Simulation summary

Ca$_{2}$PN$_{3}$ (Cmce), p-type conduction by r²SCAN+SOC => peak relaxation-time-normalized power factor at 300 K 13 ×10¹⁰ W/(m K² s), peak relaxation-time-normalized power factor at 600 K 27 ×10¹⁰ W/(m K² s), peak relaxation-time-normalized power factor at 900 K 39 ×10¹⁰ W/(m K² s)
AgCd$_{2}$GaS$_{4}$ (I$\bar{4}$2m), p-type conduction by r²SCAN+SOC => peak relaxation-time-normalized power factor at 300 K 20 ×10¹⁰ W/(m K² s), peak relaxation-time-normalized power factor at 600 K 38 ×10¹⁰ W/(m K² s), peak relaxation-time-normalized power factor at 900 K 47 ×10¹⁰ W/(m K² s)
Ca$_{2}$P$_{2}$Se$_{6}$ (P2$_{1}$/c), p-type conduction by r²SCAN+SOC => peak relaxation-time-normalized power factor at 300 K 14 ×10¹⁰ W/(m K² s), peak relaxation-time-normalized power factor at 600 K 19 ×10¹⁰ W/(m K² s), peak relaxation-time-normalized power factor at 900 K 19 ×10¹⁰ W/(m K² s)
stannite Cu2CdSnS4 (I-42m), electrons by HSE06+SOC => peak relaxation-time-normalized power factor at 300 K 1.5 ×10¹⁰ W/(m K² s), peak relaxation-time-normalized power factor at 600 K 4.1 ×10¹⁰ W/(m K² s), peak relaxation-time-normalized power factor at 900 K 7.5 ×10¹⁰ W/(m K² s)